Computed values

| Crystal | Symmetry | System | Theory | Result |
|---|---|---|---|---|
| Br4 Nb1 O1 Tl1 | C2 | at 3 GPa | r2SCAN+rVV10 | atomic volume 24.4 Å3/atom |
| Co5Pd | P-3m1 | - | optPBE-vdW | electronic DOS in a window of about ±0.2 eV centered on the Fermi energy 1.151 states/eV per atom; spin polarization near E_F -72.55 %; largest single-site spin moment (m_max) 1.735 Bohr magnetons |